Simulation summary

We ran DFT (r2SCAN) on Co3GeMoSi3 in No. 1 and found that its cell volume V (Z = 1) is 97.07 Å³ and its volume per atom is 12.13 Å³.

We ran DFT (r2SCAN) on Ag2O2Pd in No. 71 and found that its unit cell volume is 136.2 Å³, its number of formula units Z is 2 and its volume per atom is 13.62 Å³.

When C2CrMn in No. 38 is calculated with DFT (PBEsol), the cell volume V (8 atoms) is 61.51 Å³.

When BeCd2HgTe4 in No. 121 is calculated with hybrid DFT (HSE06), the unit-cell volume (16 atoms) is 503.6 Å³.

We ran DFT (r2SCAN) on Cu2Ni2SeTe5 in No. 59 and found that its unit cell volume (20 atoms) is 462.4 Å³ and its volume per atom is 23.12 Å³.

When CSi3 in No. 156 is calculated with PET-OMat-S (machine-learned potential), the conventional cell volume is 59.04 Å³, the number of atoms in the cell is 4 and the volume per atom is 14.76 Å³.

We ran DFT (LDA) on STeW in No. 187 and found that its cell volume is 242.5 Å³ and its number of atoms in the cell is 12.

We ran DFT (r2SCAN) on Al9Co2 in No. 14 and found that its unit cell volume is 323.2 Å³ and its number of formula units Z is 2.